Q: What does MACE-MPA-0 (machine-learned potential) give for InAl₂GaO₆ (indium aluminum gallium oxide) in R3, #146?
A: The cell volume (hexagonal axes) is 301.5 Å³ and the number of atoms in the cell is 30.

Q: What does DFT-r2SCAN give for Sc6AuAs2Se3 in C2/m?
A: The volume of the conventional unit cell is 497.0 Å³ and the number of atoms in the cell is 24.

Q: What does DFT-r2SCAN give for MgCd₇S₅Se₃ in P3m1, #156?
A: The cell volume V (16 atoms) is 422.6 Å³.

Task: estimate the DFT-r2SCAN result for the Sc-Mg-Ti compound Sc₂Mg₂Ti in I4/mmm, #139.
Answer: cell volume 223.4 Å³ and number of formula units Z 2

Q: What does PET-MAD-S 1.6 (machine-learned potential) give for marcasite-type OsAs₂?
A: The unit-cell volume (Z = 2) is 103.4 Å³ and the volume per atom is 17.23 Å³.

Q: What does DFT-PBEsol give for the Ti-Ni-Pd compound Ti₄NiPd in Cmmm, #65?
A: The volume of the unit cell is 178.6 Å³ and the number of formula units Z is 2.

Q: What does r2SCAN+rVV10 give for TeCrO₆ in Amm2, #38?
A: The unit cell volume is 205.9 Å³, the number of formula units Z is 2 and the volume per atom is 12.87 Å³.

Task: estimate the DFT-r2SCAN result for CsRbBr₂ (cesium rubidium bromide) in P3̄m1, #164.
Answer: cell volume V 180.1 Å³ and number of formula units Z 1

Task: estimate the SevenNet-0 (machine-learned potential) result for Al₅N₂P₂Sb in R3m, #160.
Answer: cell volume V (hexagonal axes, 30 atoms) 521.1 Å³ and volume per atom 17.37 Å³

Task: estimate the DFT-r2SCAN result for GaAl₃Sb₂As₂ in Pm, #6.
Answer: cell volume 207.8 Å³ and number of formula units Z 1

Task: estimate the DFT (LDA) result for SrAg₂GaGe (strontium silver gallium germanide) in I4mm, #107.
Answer: unit cell volume (10 atoms) 203.8 Å³

Task: estimate the rSCAN result for GaAs (gallium arsenide) in P6₃/mmc, #194.
Answer: unit cell volume 76.57 Å³ and number of atoms in the cell 4